Calculated properties

When hcp Fe (strained +3.6% in shear between [11-20] and [1-100]) is calculated with PET-OMAD-S (machine-learned potential), the ΔE vs. the undeformed cell is 7.337 meV per atom and the shear stress σ_s is 6.711 GPa.

When SrCrReO6 (space group P312) is calculated with r²SCAN+U, the Curie-Weiss temperature θ_CW is -4.0 K.

We ran DFT-r2SCAN on a Si13C14P(21-31) slab (space group R3) and found that its surface formation energy is 3.24 J/m^2.

When a missing magnesium atom (v_Mg) in ordered Mg0.5Cd0.5Se (space group R3m) (in the growth regime where the defect forms most readily) is calculated with r²SCAN+rVV10 with HSE06 band edges, the ΔE_f(q = +3) with the Fermi energy at the VBM is 1.90 eV, the ΔE_f(q = +2) with the Fermi energy at the VBM is 1.47 eV, the ΔE_f(q = +1) with the Fermi energy at the VBM is 2.49 eV, the ΔE_f(q = 0) with the Fermi energy at the VBM is 2.76 eV, the ΔE_f(q = -1) with the Fermi energy at the VBM is 2.93 eV and the ΔE_f(q = -2) with the Fermi energy at the VBM is 4.28 eV.